Compound; Space group; Case; Functional; Remark; Result
BeCuGaSe3; Cm; Cu-on-Ga antisite defect; hybrid DFT (HSE06); further charges may be stable; "(2-/-) level relative to the valence band maximum 0.82 eV; (2-/-) level's depth below the conduction band minimum 0.97 eV"
cubic perovskite BaNbO3; Pm-3m; (211) surface; DFT (r2SCAN); -; γ_surf 1.5 J/m2
Bi6O12V; R-3; -; DFT (r2SCAN); -; bulk modulus 86 GPa
(210) AsNbTi surface; Pnma; -; DFT (r2SCAN); -; γ_surf 1.7 J/m2
Cl3InV; P63cm; transition: Néel; HSE06 fit to orders; -; "Néel temperature in the mean-field approximation from a fit to HSE06 energies of magnetic configurations 592 K; Curie-Weiss temperature from HSE06 energy mapping -628 K; spin-wave bandwidth (HSE06, total-energy mapping) 99 meV"
Fm-3m Ni(100) on P4/nmm SnO(001); -; -; r2SCAN+rVV10; -; "minimum atom–atom distance between film and substrate 2.51 Å; interfacial dipole 1.12 eV"
BN; Fmm2; -; r2SCAN+rVV10; -; "magnitude of e²qQ/h at the N site 0.105 MHz; highest N NQR frequency 0.080 MHz"
PdSeS (S fraction 0.5); P42/m; random-alloy phase; hybrid DFT (HSE06); -; theoretical band gap E_g 0.5 eV
Pd5Zn2Al; Pbam; -; DFT (r2SCAN); -; "ratio of absorption cross-section to particle volume for a small sphere suspended in water at wavelengths of 400 to 700 nm 20 μm²/μm³; ratio of absorption cross-section to particle volume for a small sphere suspended in water at wavelengths of 700 to 1350 nm 3.5 μm²/μm³"
HgSSn; P3m1; hole transport; r2SCAN + SOC; The undoped crystal's own electrons and holes change the coefficient by 10 μV/K or more up to 10¹⁹ per cm³ at 600 K and up to 10¹⁹ at 900 K, and the second set's often at heavier doping and lower temperature too. Those values, of which some even have their sign reversed, hang on the gap, and on giving electrons and holes the same relaxation time. r2SCAN usually makes a gap too narrow. HSE06 gives these bands a gap of 0.62 eV; "thermopower at 600 K for a doping level of 1e+18 cm⁻³ 99 μV/K; thermopower at 600 K for a doping level of 1e+19 cm⁻³ 374 μV/K; thermopower at 600 K for a doping level of 1e+20 cm⁻³ 204 μV/K; thermopower at 600 K for a doping level of 1e+21 cm⁻³ 57 μV/K"
B3Ba4CaN6; Im-3m; -; DFT (r2SCAN); -; "unscreened Drude ħω_p 1.64 eV; lowest-energy plasmon 1.22 eV; photon-energy span of the clear window above the plasmon 0.54 eV; solar absorptance α_s (opaque) 78 %; daylight transmission at 10 nm thickness 90 %; ⟨ε_2^inter⟩ (800–2500 nm) 4.8"
Ga3Ir4Mg; R-3m; -; DFT (r2SCAN); -; "ratio of absorption cross-section to particle volume for a small sphere suspended in water at wavelengths of 400 to 700 nm 15 μm²/μm³; ratio of absorption cross-section to particle volume for a small sphere suspended in water at wavelengths of 700 to 1350 nm 7.3 μm²/μm³"
Sc6Mg2CS; Fm-3m; -; DFT (r2SCAN); -; "mean Sc Bader volume 16.3 Å3; mean Mg Bader volume 33.9 Å3; mean C Bader volume 21.8 Å3; mean S Bader volume 26.7 Å3"
barium hydride (011)/potassium chloride (100) interface; -; -; r2SCAN+rVV10; -; "work of separation (WoS) 0.364 J/m2; minimum atom–atom distance between film and substrate 2.64 Å; interfacial dipole 0.604 eV"
Ga2S3; I41md; hole transport; r2SCAN + SOC; -; "thermopower at 900 K for a doping level of 1e+18 cm⁻³ 749 μV/K; thermopower at 900 K for a doping level of 1e+19 cm⁻³ 551 μV/K; thermopower at 900 K for a doping level of 1e+20 cm⁻³ 354 μV/K; thermopower at 900 K for a doping level of 1e+21 cm⁻³ 165 μV/K"
Au2SbSn2; Cmc21; Cd replacing Sn (next to 3 Au and 1 Sb), 1 out of 12; DFT (PBEsol); -; substitution energy E_sub 0.0 eV
stannite CdCu2GeS4; -; hole transport; r2SCAN + SOC; The undoped crystal's own electrons and holes change the coefficient by 10 μV/K or more up to 10¹⁹ per cm³ at 900 K, and the second set's often at heavier doping and lower temperature too. Those values hang on the gap, and on giving electrons and holes the same relaxation time. r2SCAN usually makes a gap too narrow. HSE06 gives these bands a gap of 1.60 eV; "(S²σ/τ)_max at room temperature 18 ×10¹⁰ W/(m K² s); (S²σ/τ)_max at T = 600 K 49 ×10¹⁰ W/(m K² s); (S²σ/τ)_max at T = 900 K 76 ×10¹⁰ W/(m K² s)"
As5GeY6; C2/m; -; DFT (r2SCAN); -; "yttrium 4d occupation number per atom 1.9; germanium 4s occupation number per atom 1.4; occupied Ge 4s band center relative to the Fermi level -7.46 eV; germanium 4p occupation number per atom 3.2; occupied Ge 4p band center relative to the Fermi level -0.89 eV; arsenic 4s occupation number per atom 1.5"
CaO6SrTi2; Pmc21; -; DFT (r2SCAN); -; "mean Sr Bader volume 15.2 Å3; mean Ca Bader volume 11.6 Å3; mean Ti Bader volume 6.7 Å3; mean O Bader volume 12.6 Å3"
Ag4Se2Te; P1; -; r2SCAN+rVV10; -; heat of formation -0.1 eV per atom
anti-Ruddlesden–Popper As2Ba4O; I4/mmm; -; r2SCAN+rVV10; "has imaginary modes; without LO-TO splitting"; highest Γ-point phonon frequency 258 cm-1
Be5Ti; P6/mmm; -; DFT (PBEsol); -; atomic volume 9 Å3/atom
CaZnIrO5; C2/c; -; DFT (r2SCAN); -; "zinc 3d occupation number per atom 9.9; occupied Zn 3d band center relative to the valence band maximum -5.08 eV; iridium 5d occupation number per atom 6.0; occupied Ir 5d band center relative to the valence band maximum -5.00 eV; oxygen 2p occupation number per atom 5.0; occupied O 2p band center relative to the valence band maximum -3.22 eV"
CuLi2O2; C2/m; -; r2SCAN+U; -; paramagnetic Curie–Weiss temperature 11 K